Q: What does r²SCAN give for the 193Ir Mössbauer spectrum of Tm3Ir4Ge13 in Pm-3n?
A: The Ir Mössbauer isomer shift with respect to iridium metal is -0.04 mm/s.

Task: estimate the r²SCAN result for 193Ir Mössbauer spectroscopy of IrHfYO6 in P-31c.
Answer: Ir Mössbauer isomer shift with respect to iridium metal -0.20 mm/s

Task: estimate the r2SCAN+rVV10 result for 193Ir Mössbauer spectroscopy of IrRh2Ba8 in C2/m.
Answer: Ir Mössbauer isomer shift with respect to iridium metal 3.11 mm/s

Task: estimate the r²SCAN result for 193Ir Mössbauer spectroscopy of Ir2Y3La2 in C2/m.
Answer: Ir Mössbauer isomer shift with respect to iridium metal 2.74 mm/s

Q: What does r²SCAN give for 193Ir Mössbauer spectroscopy of Ir2ZrCa in P4/mmm?
A: The Ir Mössbauer isomer shift with respect to iridium metal is 1.27 mm/s.

Q: What does r²SCAN give for 193Ir Mössbauer spectroscopy of Al2IrFe in P4/mmm?
A: The Ir Mössbauer isomer shift with respect to iridium metal is -0.14 mm/s.

Task: estimate the r²SCAN result for 193Ir Mössbauer spectroscopy of IrFe4Zr in F-43m.
Answer: Ir Mössbauer isomer shift with respect to iridium metal 0.36 mm/s and ΔEQ(Ir) 0.00 mm/s

Task: estimate the r²SCAN result for the 193Ir Mössbauer spectrum of LaIrIn3 in Pnma.
Answer: Ir Mössbauer isomer shift with respect to iridium metal -0.29 mm/s

Q: What does r²SCAN give for 193Ir Mössbauer spectroscopy of Ir3Y2Ge in P63/mmc?
A: The Ir Mössbauer isomer shift with respect to iridium metal is 0.40 mm/s.

Q: What does r²SCAN give for 193Ir Mössbauer spectroscopy of Ga2IrNi9 in P4/mmm?
A: The Ir Mössbauer isomer shift with respect to iridium metal is 0.92 mm/s.

Q: What does r²SCAN give for the 193Ir Mössbauer spectrum of Sc2IrZn in Fm-3m?
A: The Ir Mössbauer isomer shift with respect to iridium metal is 1.89 mm/s and the ΔEQ(Ir) is 0.00 mm/s.

Task: estimate the r²SCAN result for 193Ir Mössbauer spectroscopy of IrNiCa2N2 in P42/mnm.
Answer: Ir Mössbauer isomer shift with respect to iridium metal 2.00 mm/s

Task: estimate the r²SCAN result for 193Ir Mössbauer spectroscopy of Os3IrK2O12 in C2.
Answer: Ir Mössbauer isomer shift with respect to iridium metal -0.78 mm/s

Task: estimate the r²SCAN result for the 193Ir Mössbauer spectrum of Y2Sc3Ir2 in C2/m.
Answer: Ir Mössbauer isomer shift with respect to iridium metal 2.73 mm/s

Q: What does r²SCAN give for 193Ir Mössbauer spectroscopy of Ir2Li6O7 in P-1?
A: The Ir Mössbauer isomer shift with respect to iridium metal is -0.95 mm/s.

Q: What does r²SCAN give for 193Ir Mössbauer spectroscopy of AlIn2PdIr2Zr3 in Amm2?
A: The Ir Mössbauer isomer shift with respect to iridium metal is 1.29 mm/s.

Q: What does r²SCAN give for the 193Ir Mössbauer spectrum of Mg3Ir2PdIn3 in P-62m?
A: The Ir Mössbauer isomer shift with respect to iridium metal is -0.27 mm/s.

Task: estimate the r²SCAN result for 193Ir Mössbauer spectroscopy of Ir2SrGeSi in I4mm.
Answer: Ir Mössbauer isomer shift with respect to iridium metal -0.42 mm/s

Q: What does r²SCAN give for 193Ir Mössbauer spectroscopy of IrFe3La2Ge4 in P-4m2?
A: The Ir Mössbauer isomer shift with respect to iridium metal is -0.22 mm/s.

Q: What does r²SCAN give for 193Ir Mössbauer spectroscopy of IrCoCaAs2 in I-4m2?
A: The Ir Mössbauer isomer shift with respect to iridium metal is -0.50 mm/s.

Q: What does r2SCAN+rVV10 give for the 193Ir Mössbauer spectrum of Y6IrTe5 in C2/m?
A: The Ir Mössbauer isomer shift with respect to iridium metal is 3.27 mm/s.

Q: What does r²SCAN give for the 193Ir Mössbauer spectrum of MnCoIrGa in F-43m?
A: The Ir Mössbauer isomer shift with respect to iridium metal is 0.29 mm/s.

Task: estimate the r²SCAN result for the 193Ir Mössbauer spectrum of MgHfIrGa in F-43m.
Answer: Ir Mössbauer isomer shift with respect to iridium metal 1.20 mm/s and ΔEQ(Ir) 0.00 mm/s

Task: estimate the r²SCAN result for the 193Ir Mössbauer spectrum of LaIrCuZn in R3m.
Answer: Ir Mössbauer isomer shift with respect to iridium metal 1.23 mm/s

Task: estimate the r²SCAN result for 193Ir Mössbauer spectroscopy of Al10Ir2Y in Cmcm.
Answer: Ir Mössbauer isomer shift with respect to iridium metal 0.18 mm/s

Q: What does r²SCAN give for 193Ir Mössbauer spectroscopy of Ga2Ir4CrSc in P4/mmm?
A: The Ir Mössbauer isomer shift with respect to iridium metal is -0.20 mm/s.